First-principles data

With r²SCAN+rVV10, we obtain for SnGe3S4 [Pm] a distance between the nearest germanium and sulfur atoms of 2.41 Å and a distance between the nearest tin and sulfur atoms of 2.60 Å. With r2SCAN, we obtain for La6Rh3Pd [P2_1/m] a distance between the nearest lanthanum and rhodium atoms of 2.79 Å and a distance between the nearest lanthanum and palladium atoms of 3.03 Å. With r2SCAN, we obtain for Mg7Ag2In [P3m1] a distance between the nearest magnesium and silver atoms of 2.69 Å, a distance between the nearest magnesium and indium atoms of 2.85 Å and a shortest Mg–Mg distance of 2.95 Å. With r2SCAN, we obtain for ScHf2Zr5 [I4/mmm] a distance between the nearest hafnium and zirconium atoms of 3.19 Å, a distance between the nearest scandium and zirconium atoms of 3.19 Å and a shortest Zr–Zr distance of 3.19 Å. Calculations on In2CrS4 [Imma] with r2SCAN yield a distance between the nearest chromium and sulfur atoms of 2.47 Å and a distance between the nearest indium and sulfur atoms of 2.50 Å. With r2SCAN, we obtain for La2Ir3AgSb4 [P-4m2] a distance between the nearest iridium and antimony atoms of 2.60 Å, a distance between the nearest silver and antimony atoms of 2.73 Å and a distance between the nearest lanthanum and antimony atoms of 3.49 Å. With r2SCAN, we obtain for TiPt5Al [P4/mmm] a distance between the nearest platinum and aluminum atoms of 2.52 Å, a shortest Pt–Pt distance of 2.77 Å and a distance between the nearest titanium and platinum atoms of 2.77 Å. Calculations on Fr3Rh2H9 [P6_3/mmc] with r2SCAN yield a distance between the nearest rhodium and hydrogen atoms of 1.59 Å and a distance between the nearest francium and hydrogen atoms of 3.22 Å. Calculations on CsNaV2Br8 [R-3] with r²SCAN+U+rVV10 yield a distance between the nearest vanadium and bromine atoms of 2.37 Å, a distance between the nearest sodium and bromine atoms of 2.94 Å and a distance between the nearest cesium and bromine atoms of 3.82 Å. With r2SCAN, we obtain for La3RhAu [Cmcm] a distance between the nearest lanthanum and rhodium atoms of 2.86 Å and a distance between the nearest lanthanum and gold atoms of 3.10 Å. Calculations on Y6PtAs2S3 [C2/m] with r2SCAN yield a distance between the nearest yttrium and sulfur atoms of 2.80 Å, a distance between the nearest yttrium and platinum atoms of 2.82 Å and a distance between the nearest yttrium and arsenic atoms of 2.83 Å. Calculations on Pd7P [Aea2] with r2SCAN yield a distance between the nearest palladium and phosphorus atoms of 2.29 Å.